Simulation summary

Within PET-OMAD-S (machine-learned potential), hexagonal trisodium nitride [P63/mmc] is found to have a unit cell volume of 129.1 Å³, a number of atoms in the cell of 8 and a volume per atom of 16.14 Å³.
Within r2SCAN, tetragonal calcium magnesium dioxide [P4/nmm] is found to have a volume of the conventional unit cell (Z = 2) of 101.1 Å³.
brookite titanium(IV) oxide [Pbca] was studied in Buckingham (force field), where its unit cell volume equals 253.6 Å³ and its number of atoms in the cell equals 24.
orthorhombic tantalum niobium germanide TaNbGe [Fmmm] was studied in SevenNet-0 (machine-learned potential), where its cell volume equals 414.3 Å³ and its number of formula units Z equals 8.